Calculated properties

r²SCAN+rVV10 run on a-Hf0.58Sc0.23Si0.14Al0.05OxNy (N/(N+O) = 0.5) (remark: a learned potential made the glass) finished: vibrational entropy at 300 K = 2.24 k_B per atom, zero-point energy = 74.8 meV/atom
DFT-r2SCAN run on Mo0.7B0.3 metallic glass (remark: a learned potential made the glass) finished: vibrational entropy at 300 K = 2.98 k_B per atom, zero-point energy = 52.7 meV/atom
r²SCAN+rVV10 run on a-Sn0.67Zn0.33O1.67 (remark: a learned potential made the glass) finished: vibrational entropy at 300 K = 2.49 k_B per atom, zero-point energy = 65.8 meV/atom
r²SCAN+rVV10 run on a-Sn0.41Al0.26In0.18Zn0.15O1.63 (remark: a learned potential made the glass) finished: vibrational entropy at 300 K = 2.27 k_B per atom, zero-point energy = 71.5 meV/atom
DFT-r2SCAN run on B18Ti32W24Zr26 metallic glass (remark: a learned potential made the glass) finished: vibrational entropy at 300 K = 3.63 k_B per atom, zero-point energy = 41.6 meV/atom
r²SCAN+rVV10 run on a-Si0.61Mg0.39O1.61 (remark: a learned potential made the glass) finished: vibrational entropy at 300 K = 1.78 k_B per atom, zero-point energy = 94.6 meV/atom
r²SCAN+rVV10 run on a-Hf0.47Ti0.29Lu0.24O1.88 (remark: a learned potential made the glass) finished: vibrational entropy at 300 K = 2.42 k_B per atom, zero-point energy = 67.9 meV/atom
DFT-r2SCAN run on B24Co27Fe49 metallic glass (remark: a learned potential made the glass) finished: vibrational entropy at 300 K = 2.87 k_B per atom, zero-point energy = 51.1 meV/atom
r²SCAN+rVV10 run on amorphous Hf57Ta37Zr6 oxide (remark: a learned potential made the glass) finished: vibrational entropy at 300 K = 2.44 k_B per atom, zero-point energy = 69.5 meV/atom
r²SCAN+rVV10 run on amorphous La95Sc5 oxynitride with 19% N (remark: a learned potential made the glass) finished: vibrational entropy at 300 K = 3.31 k_B per atom, zero-point energy = 46.8 meV/atom
r²SCAN+rVV10 run on a-Sb9Si15Te76 (remark: a learned potential made the glass) finished: vibrational entropy at 300 K = 5.65 k_B per atom, zero-point energy = 22.9 meV/atom
DFT-r2SCAN run on B20Co61P19 metallic glass (remark: a learned potential made the glass) finished: vibrational entropy at 300 K = 2.71 k_B per atom, zero-point energy = 55.0 meV/atom